DFT results

CrTiSbO<sub>6</sub> (P4<sub>2</sub>nm, no. 102) was studied in hybrid DFT (HSE06), where its electronic permittivity equals 4.89, its refractive index equals 2.21, its birefringence equals 0.159, its reflectance below the gap equals 0.142 and its electronic polarisability equals 13.0 Å³ per formula unit.

Within DFT (r2SCAN), LaGaOSe<sub>2</sub> (Pca2<sub>1</sub>, no. 29) (at 600 K) is found to have a lattice thermal conductivity (a) of 2.2 W/(m K), a lattice thermal conductivity (b) of 1.1 W/(m K) and a lattice thermal conductivity (c) of 2.6 W/(m K).

Within r2SCAN+rVV10, La<sub>6</sub>SiSb<sub>2</sub>S<sub>3</sub> (C2/m, no. 12) is found to have an interband ε2 (0.5 eV) of 5.9, an interband ε2 (0.75 eV) of 3.1, an interband ε2 (1 eV) of 3.8, an interband ε2 (1.25 eV) of 5.7, an interband ε2 (1.5 eV) of 6.8 and an interband ε2 (2 eV) of 6.2.

TiMnPtTl (F-43m) was studied in DFT-PBEsol (remark: doubtful), where its volume equals 16.1 Å³/atom.

Within DFT (r2SCAN), ZrSiAs<sub>2</sub> (Pm, no. 6) is found to have an elastic constant (C46) of -2.1 GPa.

Mobile holes (h⁺) in ordered BaSe<sub>0.8</sub>S<sub>0.2</sub> (Immm, no. 71) was studied in r2SCAN+SOC, where its Seebeck coefficient at 300 K (doping 1e+18 per cm³) equals 549 μV/K, its Seebeck coefficient at 300 K (doping 1e+19 per cm³) equals 353 μV/K, its Seebeck coefficient at 300 K (doping 1e+20 per cm³) equals 175 μV/K and its Seebeck coefficient at 300 K (doping 1e+21 per cm³) equals 74 μV/K.

Within r2SCAN+rVV10 shifted to the HSE06 gap, C<sub>8</sub>H<sub>17</sub>N<sub>3</sub>O<sub>4</sub> (P2<sub>1</sub>, no. 4) is found to have a refractive index at long wavelengths of 1.57, an electronic permittivity of 2.46, a refractive index at 589 nm of 1.58, a birefringence at long wavelengths of 0.107, a birefringence at 589 nm of 0.113 and a Abbe number of 61.

Within DFT (r2SCAN), Ni<sub>2</sub>PdGe<sub>2</sub> (Pm, no. 6) is found to have a mean Bader charge (Ni) of -0.07 e, a mean Bader charge (Pd) of -0.31 e and a mean Bader charge (Ge) of 0.22 e.

Within r2SCAN+SOC, VNi<sub>3</sub>Ir (Cm, no. 8) is found to have a magnetic anisotropy constant of 1.54 MJ/m³, a magnetic anisotropy energy of 0.19 meV per magnetic atom, a magnetic anisotropy field of 13 T, a magnetic hardness parameter of 4.53, a bound on the energy product of 19 kJ/m³ and a spin magnetisation of 0.31 T.

Within r2SCAN+rVV10 shifted to the HSE06 gap, phosphorus(V) bromide (PBr<sub>5</sub>) (Pbcm, no. 57) is found to have a refractive index at 589 nm (along a) of 2.59, a refractive index at 589 nm (along b) of 2.61 and a refractive index at 589 nm (along c) of 2.45.

Within DFT (r2SCAN), YVSe<sub>4</sub> (I4<sub>1</sub>/amd, no. 141) is found to have a mean electron effective mass of 0.57 m_e.

LaCe<sub>3</sub>Ac<sub>4</sub>N<sub>8</sub> (R-3m, no. 166) was studied in DFT (r2SCAN), where its sizes of spin moments (with spin-orbit coupling, Ce) equals 0.52 μB and its net spin moment (with spin-orbit coupling) equals 1.94 μB per formula unit.

Within r2SCAN+rVV10, Y<sub>6</sub>GaTe<sub>3</sub>Se<sub>2</sub> (C2/m, no. 12) is found to have a shear modulus of 41.9 GPa, a Young's modulus of 105 GPa, a Poisson ratio of 0.25, a density of 5.91 g/cm³, a hydrostatic bulk modulus of 69.4 GPa and a universal anisotropy index of 1.2.

Within DFT (r2SCAN), a (110)-oriented surface of neodymium tetraboride (NdB<sub>4</sub>) (P4/mbm, no. 127) (outermost layer Nd<sub>2</sub>B<sub>2</sub>, subsurface B and, on the other side, outermost layer B, subsurface 2 B) is found to have a mean surface energy of 2.40 J/m² and a mean tensile surface stress averaged over directions of 0.2 N/m.

Within DFT (r2SCAN), BO3Pu (P2_1/m) is found to have a site moments (Pu) of 4.44 μB.

Li2CdW2O8 (P-1) was studied in DFT (r2SCAN), where its calculated band gap equals 3.59 eV.

Within r2SCAN+U, Sr<sub>4</sub>CoIr<sub>3</sub>O<sub>12</sub> (P-1, no. 2) is found to have an elastic constant (C25) of -2.6 GPa, an elastic constant (C34) of -10.7 GPa, an elastic constant (C35) of -1.8 GPa and an elastic constant (C36) of 2.4 GPa.

CaNb<sub>2</sub>O<sub>5</sub> (Pmmn, no. 59) was studied in PET-OMat-S (machine-learned potential) (remark: without LO-TO splitting), where its highest zone-center phonon frequency equals 803 cm-1.

Within r2SCAN+rVV10, Sr<sub>3</sub>BiN(100) (Pm-3m) on a MgTi<sub>2</sub>O<sub>5</sub>(110) (Cmcm) substrate is found to have a work of separation of 1.84 J/m², a shortest distance across of 1.75 Å and an interface dipole of -1.58 eV.

Within DFT (r2SCAN), Ni3CuC (Pm-3m) (elements: metals) is found to have an energy of the cheapest swap of two unlike atoms of 0.98 eV.

cobalt orthoarsenate (Co<sub>3</sub>(AsO<sub>4</sub>)<sub>2</sub>) (P2<sub>1</sub>/c, no. 14) was studied in r2SCAN+U shifted to the HSE06 gap, where its onset of direct absorption at 1 per μm equals 4.24 eV, its calculated onset above band gap equals 0.68 eV, its onset of direct absorption at 10 per μm equals 5.15 eV, its direct absorption at 589 nm equals 0.00 per μm and its efficiency of an ideal solar cell 0.5 μm thick by direct absorption equals 0.1 %.

Within DFT (r2SCAN), recoil-free γ-ray resonance absorption by tin-119 in AgScSnSe<sub>3</sub> (Cmcm, no. 63) is found to have an isomer shift against CaSnO3 or SnO2 (Sn) of 3.09 mm/s, a quadrupole splitting (Sn) of 1.06 mm/s, a field gradient Vzz (Sn) of -11.6 ×10²¹ V/m² and a field gradient's asymmetry (Sn) of 0.82.

Mobile holes (h⁺) in SrPtGe<sub>3</sub> (I4mm, no. 107) was studied in r2SCAN+SOC (remark: The undoped crystal's own electrons and holes change the coefficient by 10 μV/K or more up to 10²¹ per cm³ at 300 K, up to 10²¹ at 600 K and up to 10²¹ at 900 K, and the second set's often at heavier doping and lower temperature too. Those values, of which some even have their sign reversed, hang on the overlap, and on giving electrons and holes the same relaxation time. HSE06 gives these bands no gap), where its Seebeck coefficient at 900 K (doping 1e+18 per cm³) equals -10 μV/K, its Seebeck coefficient at 900 K (doping 1e+19 per cm³) equals -10 μV/K, its Seebeck coefficient at 900 K (doping 1e+20 per cm³) equals -10 μV/K and its Seebeck coefficient at 900 K (doping 1e+21 per cm³) equals -10 μV/K.

CuMoO<sub>3</sub>F<sub>2</sub> (P2<sub>1</sub>/m, no. 11) was studied in hybrid DFT (HSE06), where its electronic permittivity equals 3.79, its refractive index equals 1.95, its birefringence equals 0.311, its reflectance below the gap equals 0.103 and its electronic polarisability equals 10.2 Å³ per formula unit.

Within r2SCAN with HSE06 band edges, a PdTe<sub>2</sub> contact on SiGe(110) (remark: this method failed its lab check) is found to have an electron barrier of 0.62 eV and a hole barrier of 0.41 eV.

Within DFT (r2SCAN), Mg2Ru2Si (P4/mbm) is found to have a field gradient Vzz (Mg) of 2.32 ×10²¹ V/m², a field gradient's asymmetry (Mg) of 0.72, a quadrupole coupling size (Mg) of 11.2 MHz, a highest NQR line (Mg) of 3.09 MHz, a field gradient Vzz (Ru) of -5.03 ×10²¹ V/m² and a field gradient's asymmetry (Ru) of 0.55.

Within r2SCAN+rVV10, Na3ErCl6 (P21/c) is found to have a shear modulus of 12.4 GPa, a Young's modulus of 32.0 GPa, a Poisson ratio of 0.29, a density of 3.11 g/cm³, a hydrostatic bulk modulus of 25.0 GPa and a universal anisotropy index of 0.43.

C<sub>5</sub>H<sub>11</sub>MnNO<sub>6</sub> (Cc, no. 9) was studied in r2SCAN+U+rVV10, where its mean electron effective mass equals 11.00 m_e.

Within hybrid DFT (HSE06), In2SeS2 (Cc) is found to have a calculated least direct gap of 1.48 eV.

Be<sub>3</sub>Sn<sub>2</sub>P<sub>4</sub>Se (P1, no. 1) was studied in DFT (r2SCAN), where its lattice thermal conductivity in its best direction at 300 K by the Boltzmann equation in r2SCAN equals 24.71 W/(m K).

Y<sub>2</sub>IrPtSi<sub>4</sub> (Amm2, no. 38) was studied in DFT (r2SCAN), where its elastic constant (C11) equals 210 GPa, its elastic constant (C12) equals 83.1 GPa, its elastic constant (C13) equals 130 GPa, its elastic constant (C22) equals 189 GPa, its elastic constant (C23) equals 110 GPa and its elastic constant (C33) equals 232 GPa.

Ra2HgSeO6 (Fm-3m) was studied in DFT (r2SCAN), where its volume equals 14.8 Å³/atom.